Compound, Space group, Case, Theory, Remark, Result
InMg3Sn4, No. 123, -, r²SCAN, -, field gradient Vzz (In) 1.71 ×10²¹ V/m²; field gradient's asymmetry (In) 0.00; quadrupole coupling size (In) 32.0 MHz; highest NQR line (In) 5.33 MHz; field gradient Vzz (Sn) -7.97 ×10²¹ V/m²; field gradient's asymmetry (Sn) 0.46
"amorphous ZrO2–TeO2 (80 mol% ZrO2, 20 mol% TeO2)", -, -, r²SCAN, a learned potential made the glass, static dielectric constant 24.392
B2Ru3Tb, No. 191, -, r²SCAN, -, shear modulus 112 GPa; Young's modulus 290 GPa
Cd4Se3Te(2 1 0) slab, No. 215, "top layer Se (out of TeSe), then Cd, half a layer of Se and Cd and, on the other side, top layer half a layer of Se, then Cd, Te (out of TeSe) and Cd", r2SCAN+rVV10, -, mean surface energy 0.65 J/m²; filled surface states above valence top 0.64 eV; mean tensile surface stress averaged over directions 0.2 N/m
Cl4CsGeRb, No. 107, -, r²SCAN, -, lowest optical phonon at the zone centre (negative if imaginary) -115.8 cm⁻¹
β-N4Si3, -, (B_Si + C_Si) complex, HSE06, -, net spin moment (charge +1) 2 μB; net spin moment (charge 0) 1 μB; net spin moment (charge -1) 0 μB; net spin moment (charge -2) 1 μB; net spin moment (charge -3) 0 μB
Ag3Cu3P2S8, No. 1, "point defect F_S, 1a site (0.4, 0.5, 0.78), most favorable growth conditions for the defect", r2SCAN with HSE06 band edges, -, formation energy with Fermi level at valence band top (charge +1) 0.11 eV; formation energy with Fermi level at valence band top (charge 0) 2.29 eV; formation energy with Fermi level at valence band top (charge -1) 2.61 eV
LaPb2Se4Tl, No. 10, -, r2SCAN+rVV10, -, energy above hull 46 meV/atom; cohesive energy 4.06 eV/atom; density 7.47 g/cm³; formation energy with spin-orbit coupling -1.039 eV/atom
HfZr7, No. 71, -, r²SCAN, -, states at the Fermi level 1.01 per eV per atom
Co2Ni2Ru, No. 166, -, PBEsol, -, lowest optical phonon at the zone centre (negative if imaginary) 88.05 cm⁻¹
ClNdO4W, No. 12, -, r²SCAN, -, field gradient Vzz (W) 18.5 ×10²¹ V/m²; field gradient's asymmetry (W) 0.20; field gradient Vzz (Cl) 3.21 ×10²¹ V/m²; field gradient's asymmetry (Cl) 0.40; quadrupole coupling size (Cl) 6.34 MHz; highest NQR line (Cl) 3.26 MHz
ScBr3, R-3, "sheet, 3 layers", r2SCAN+D3(BJ), -, cleavage energy 0.20 J/m2
CrMg2N3, No. 36, calculated at 600 K, r²SCAN, -, median free path (heat carriers) 33 nm; median speed (heat carriers) 4.5 km/s; median lifetime (heat carriers) 6.0 ps
LaNiP2V, No. 119, -, r²SCAN, -, field gradient Vzz (La) -3.21 ×10²¹ V/m²; field gradient's asymmetry (La) 0.00; quadrupole coupling size (La) 16.0 MHz; highest NQR line (La) 3.42 MHz; field gradient Vzz (V) 0.87 ×10²¹ V/m²; field gradient's asymmetry (V) 0.00
PmPr2Rb3S6, No. 12, -, r2SCAN+rVV10, -, "electrons per atom (filled shells, Rb 4p) 6.0; band centre from the valence band top (filled shells, Rb 4p) -9.91 eV; electrons per atom (filled shells, Pr 5d) 1.8; electrons per atom (filled shells, Pm 5d) 1.8; electrons per atom (filled shells, S 3p) 4.9; band centre from the valence band top (filled shells, S 3p) -1.19 eV"
LaMnO3, C2/c, -, r2SCAN+U, -, "electrons per atom (filled shells, La 5d) 1.1; band centre from the Fermi level (filled shells, La 5d) -4.63 eV; electrons per atom (filled shells, La 4f) 0.2; band centre from the Fermi level (filled shells, La 4f) -3.75 eV; electrons per atom (filled shells, Mn 3d) 4.9; band centre from the Fermi level (filled shells, Mn 3d) -4.50 eV"